DFT results

Compound  Space group  Theory  Result
Na2SrSe2  P-3m1  MACE-MPA-0+D3(BJ) (machine-learned potential)  unit cell volume (Z = 1) 134.9 Å³; volume per atom 26.99 Å³
Ag2WO4  Pnnm  DFT-HSE06  unit cell volume 801.9 Å³; number of atoms in the cell 56
KCaSb  F-43m  DFT-r2SCAN  unit cell volume 469.0 Å³; number of formula units Z 4
IrCo  R-3m  PET-OMat-S (machine-learned potential)  unit cell volume (hexagonal axes, Z = 6) 156.2 Å³; volume per atom 13.02 Å³
SrZnZr2N4  Cmcm  DFT-r2SCAN  unit cell volume 424.0 Å³; number of formula units Z 4; volume per atom 13.25 Å³
Nb2Fe3Zn  P6_3/mmc  r2SCAN+rVV10  unit cell volume 163.4 Å³; number of atoms in the cell 12
YAu4Ag2  I4/mmm  DFT (LDA)  unit cell volume 255.6 Å³; number of atoms in the cell 14
BaSrRu2O6  P3m1  DFT-r2SCAN  unit cell volume 141.7 Å³; number of formula units Z 1; volume per atom 14.17 Å³